a learned potential, on slabs that it relaxed and DFT didn't gives CsHf6Zr3N12 [P31m] a mean surface energy γ of the equilibrium morphology (slabs relaxed by ML force field, not by DFT) of 0.69 J/m², a Wulff area fraction of the main facet family from slabs relaxed with a machine-learning potential but not with DFT of 73 %, a flatness of the Wulff construction from slabs optimized with a machine-learned interatomic potential and not with DFT of 5.03, an elongation of the Wulff construction from slabs optimized with a machine learning interatomic potential but not with DFT of 1 and an equilibrium morphology sphericity (slabs optimised by ML potential, not by DFT) of 0.59. a learned potential, on slabs that it relaxed and DFT didn't predicts that GaGeSi4Se [P-3m1] has a mean surface energy γ of the equilibrium morphology (slabs relaxed by ML force field, not by DFT) of 0.34 J/m², a Wulff area fraction of the main facet family from slabs relaxed with a machine-learning potential but not with DFT of 83 %, a flatness of the Wulff construction from slabs optimized with a machine-learned interatomic potential and not with DFT of 9.06, an elongation of the Wulff construction from slabs optimized with a machine learning interatomic potential but not with DFT of 1 and an equilibrium morphology sphericity (slabs optimised by ML potential, not by DFT) of 0.46.